Within r2SCAN, Vac_Y^{0} in Y2PdGa7 (P-4m2) (periodic cell with 30 atoms) is found to have a mean outward shift of the defect site's first shell of neighbours of -0.007 Å and a largest shift of a host atom of 0.118 Å.

Within r2SCAN+rVV10 shifted to the HSE06 gap, CaLa2Se4 (P2/m) is found to have a calculated onset above band gap of 0.63 eV, an onset of direct absorption at 10 per μm of 3.02 eV, a direct absorption at 589 nm of 0.074 per μm and an efficiency of an ideal solar cell 0.5 μm thick by direct absorption of 10.0 %.

Within r2SCAN+U, La3Fe2O10 (C2/m) is found to have a mean phonon frequency (La) of 111 cm-1, a mean phonon frequency (Fe) of 298 cm-1 and a mean phonon frequency (O) of 385 cm-1.

Within r2SCAN, Mn2Co3Zn (Cmmm) is found to have a states at the Fermi level of 0.74 per eV per atom.

Within r2SCAN, LaCoRhSn2 (P4/nmm) is found to have an electrons per atom (filled shells, Rh 4d) of 8.4, a band centre from the Fermi level (filled shells, Rh 4d) of -2.48 eV, an electrons per atom (filled shells, Sn 5s) of 1.4, a band centre from the Fermi level (filled shells, Sn 5s) of -7.75 eV, an electrons per atom (filled shells, Sn 5p) of 2.7 and a band centre from the Fermi level (filled shells, Sn 5p) of -2.96 eV.

Within r2SCAN, YPt3P (I4mm) is found to have a resistivity times mean free path along worst axis of 20.6 ×10⁻¹⁶ Ω m².

Mn_Ho in CsHoCdTe3 (Cmcm) was studied in r2SCAN+rVV10 with HSE06 band edges, where its zero phonon line (electron capture at charge 0) equals 1.61 eV, its relaxation energy (electron capture at charge 0) equals 0.46 eV, its mean phonon energy (electron capture at charge 0) equals 13 meV and its emission peak if radiative (electron capture at charge 0) equals 1.16 eV.

Within r2SCAN, TiRhSi (P63/mmc) is found to have a resistivity from phonons at 300 K (in the basal plane) of 46.20 μΩ cm, a resistivity from phonons at 300 K (along c) of 14.35 μΩ cm, an electron-phonon coupling constant λ of 0.746 and an electrons' mean free path at 300 K of 3.446 nm.

CsTbBeSe3 (Cmcm) was studied in r2SCAN+rVV10 (remark: 4f levels left out), where its energy above hull equals 22 meV/atom and its density equals 5.19 g/cm³.

Within r2SCAN, Ba3SrSi8O8N8 (P1) is found to have an electron Frohlich coupling of 4.51, an electron polaron binding of 247 meV, a hole Frohlich coupling of 7.50 and a mean longitudinal polar phonon of 52 meV.

ScRuGa2 (P21/m) was studied in r2SCAN, where its plasma frequency equals 3.54 eV, its rms Fermi velocity equals 4.39 ×10⁵ m/s, its resistivity times mean free path equals 18.2 ×10⁻¹⁶ Ω m², its lowest plasma frequency equals 3.19 eV, its highest plasma frequency equals 4.05 eV and its resistivity times mean free path along best axis equals 13.1 ×10⁻¹⁶ Ω m².

KFeAlH6 (P312) was studied in PBEsol, where its shear modulus (Hill average) equals 21.80 GPa, its Young's modulus (Hill average) equals 56.88 GPa, its elastic constant C11 equals 122.2 GPa, its elastic constant C12 equals 41.81 GPa and its elastic constant C13 equals 16.70 GPa.